Calculated properties

Formula	Symmetry	System	Theory	Remark	Result
SrCaAgGa	Amm2	-	DFT (r2SCAN)	-	unscreened Drude ħω_p 3.95 eV; lowest principal unscreened plasma frequency 2.78 eV; lowest bulk plasmon energy 9.98 eV; Q_LSP (−ε′/ε″) at 633 nm 0.99; solar absorptivity of the opaque material 37 %; T_lum (film thickness 10 nm) 44 %
MnAu6Ag2	C2/m, No. 12	-2.4% biaxial strain in the (100) plane	MGGAC	-	electronic DOS in a window of about ±0.2 eV centered on the Fermi energy 0.266 states/eV per atom; maximum local spin moment 4.277 μ_B
kyanite-type Al2GeO5	P-1, No. 2	substitutional Sb impurity at the Ge site, site 2i at 0.21 0.7 0.07	r2SCAN with HSE06 band edges	-	spectral width of the emission at T = 300 K (h⁺ capture, initial q = 0) 0.80 eV
Ag7Zr6F31	R-3	-	DFT (r2SCAN)	-	average QTAIM atomic volume of Ag 18.4 Å^3; average QTAIM atomic volume of Zr 9.3 Å^3; average QTAIM atomic volume of F 11.7 Å^3
Ag2MgTiSe4	I-4, No. 82	n-type carriers	HSE06 with spin–orbit coupling	-	Seebeck coefficient at 600 K and a carrier concentration of 1e+18 cm⁻³ -699 μV/K; Seebeck coefficient at 600 K and a carrier concentration of 1e+19 cm⁻³ -500 μV/K; Seebeck coefficient at 600 K and a carrier concentration of 1e+20 cm⁻³ -304 μV/K; Seebeck coefficient at 600 K and a carrier concentration of 1e+21 cm⁻³ -121 μV/K
Rb3Ca2SnCl9	P-3m1, No. 164	-	r2SCAN+rVV10	-	ΔE_hull 51 meV atom⁻¹; E_coh per atom 3.76 eV atom⁻¹; ρ 2.72 g/cm³; formation energy per atom including spin-orbit coupling -2.274 eV atom⁻¹
GeSb4S7	P2_1/m, No. 11	(103) facet, top layer S, then S, half a plane of Ge2S2, Sb, Sb, S, Sb and S	r2SCAN+rVV10	-	outward relaxation of surface S atoms relative to the slab center -0.20 Å
Ni2VTe2	P4mm, No. 99	-	DFT (r2SCAN)	-	elastic shear modulus 39 GPa; Young modulus 99 GPa
ScV3O9	C2/c, No. 15	-	DFT (r2SCAN)	-	elastic modulus c44 15.6 GPa; elastic modulus c55 33.7 GPa; elastic modulus c66 32.9 GPa; elastic modulus c15 -4.2 GPa; elastic modulus c25 7.6 GPa; elastic modulus c35 8.2 GPa
K2TeBr4	I4/mmm	-	DFT (LDA)	-	lowest zone-center optical phonon frequency (negative if imaginary) 37.22 cm⁻¹; mean clamped-ion dielectric constant 4.159; long-wavelength index of refraction (isotropic average) 2.039; refractive index difference n_e − n_o -0.459
La2BiAs3	Imm2	-	r2SCAN+rVV10	-	Pugh's ductility index (B/G) 1.84; speed of longitudinal sound waves 4.05 km/s; v_t 2.27 km/s; mean acoustic wave velocity 2.53 km/s; Debye temperature (Θ_D) 245 K; theoretical minimum κ_L 0.51 W/mK
ordered TiVSi0.5Ge0.5	I4mm, No. 107	-	PET-OMat-S (machine-learned potential)	-	ΔH_f -0.62 eV atom⁻¹
BaSrPdO3	C2/m, No. 12	-	DFT (r2SCAN)	-	average Ba vibrational frequency ω_av 110 cm⁻¹; average Sr vibrational frequency ω_av 140 cm⁻¹; average Pd vibrational frequency ω_av 186 cm⁻¹; average O vibrational frequency ω_av 337 cm⁻¹
ordered VPtSe2.5Te1.5	P3m1, No. 156	spins ferromagnetic	HSE12s	-	magnetization M 0.29 μB/atom
Cs2MnS2	Ibam, No. 72	-	r2SCAN+rVV10	-	average electron effective mass 0.81 m_0
SrO2(001)/ferroelectric orthorhombic ZrO2(100) interface	-	-	r2SCAN+rVV10 with HSE06 band edges	-	valence band discontinuity ΔE_v (positive if higher in SrO2) 0.307 eV; conduction band discontinuity ΔE_c (positive if higher in SrO2) -0.489 eV
NiAs-type NbS	-	+3% biaxial strain in the (10-10) plane	DFT (r2SCAN)	-	lowest zone-center optical phonon frequency (negative if imaginary) 114.9 cm⁻¹
chalcopyrite ZnSnSb2	-	-	r2SCANh	-	ΔH_f -0.14 eV atom⁻¹
HfCuAu	I4mm, No. 107	-	DFT (r2SCAN)	-	average QTAIM atomic volume of Hf 13.8 Å^3; average QTAIM atomic volume of Cu 14.5 Å^3; average QTAIM atomic volume of Au 21.8 Å^3
Pd2VO6	P4_2/mnm, No. 136	-	DFT (r2SCAN)	-	nearest-neighbour V–O distance 1.89 Å; nearest-neighbour Pd–O distance 1.99 Å
KFeIrO6	C2	-	r2SCAN+U	-	average QTAIM atomic volume of K 20.7 Å^3; average QTAIM atomic volume of Fe 7.1 Å^3; average QTAIM atomic volume of Ir 10.5 Å^3; average QTAIM atomic volume of O 15.5 Å^3
1L-WS2/1L-MoTeSe	-	-	HSE06 with r2SCAN's spin-orbit shift	-	computed bandgap of MoTeSe 1.59 eV; computed bandgap of WS2 2.04 eV
BaAuScS3	P21/m	-	hybrid DFT (HSE06)	-	computed direct gap E_g^dir 0.82 eV; computed SOC-corrected band gap 0.77 eV; computed lowest direct bandgap including spin-orbit interaction 0.77 eV
ordered Ta2.5Nb0.5Si2	P4/m, No. 83	-	hybrid DFT (HSE06)	-	computed VBM–CBM gap 0.00 eV
Ag2Au8Ge	P4/mmm	-	DFT (r2SCAN)	metallic, and in good metals electrons carry most of the heat	Pugh's ductility index (B/G) 5.81; speed of longitudinal sound waves 3.15 km/s; v_t 1.18 km/s; mean acoustic wave velocity 1.34 km/s; Debye temperature (Θ_D) 152 K; theoretical minimum κ_L 0.45 W/mK
R3m InSe(0001) on I41/a BaWO4(101)	-	-	r2SCAN+rVV10	-	ideal work of separation (W_sep) 0.23 J/m^2; minimum interfacial distance 3.12 Å; interfacial dipole shift 0.28 eV
Y3Pd2Sn3	P-62m, No. 189	-	DFT (r2SCAN)	-	tin 5p occupation number per atom 2.8; Sn 5p-band center vs. E_F (occupied states) -2.60 eV
MgZr6O12	R-3, No. 148	-	DFT (r2SCAN)	-	absolute value of the nuclear quadrupole coupling constant of zirconium 23.2 MHz; frequency of the uppermost Zr NQR line 6.39 MHz
AgCd2InS4	Cm, No. 8	-	DFT-PBEsol	-	volume 24.2 Å³/atom
Ba2FeTaO6	P4/mmm, No. 123	+0.8% biaxial strain in the (001) plane	DFT-PBEsol	not the ground state	volume 13.2 Å³/atom
In3PAsSb	C222_1, No. 20	-	PET-OMAD-S (machine-learned potential)	-	volume 29.1 Å³/atom
MnFe3Ir12	P4/mmm	-	DFT (r2SCAN)	-	Mn-site V_zz -1.43 ×10²¹ V/m²; EFG asymmetry parameter η at the Mn site 0.14; absolute value of the nuclear quadrupole coupling constant of manganese 11.4 MHz; frequency of the uppermost Mn NQR line 3.42 MHz